DFT results

Compound; Space group; Functional; Result
AlBaO₄Y; Imma, #74; PBEsol; "unit cell volume (Z = 4) 405.5 Å³; volume per atom 14.48 Å³"
PdSnTe₄; C2/m, #12; vdW-DF2; cell volume (12 atoms) 401.1 Å³
AlC₂₃NSi₂₃; Cm, #8; r2SCAN; "unit-cell volume (96 atoms) 991.7 Å³; volume per atom 10.33 Å³"
TaTiC; P3m1; RPBE; "unit cell volume 41.32 Å³; number of atoms in the cell 3"